Nb10Ge7 (P-31m) | r²SCAN | DOS at EF: 0.57 per eV per atom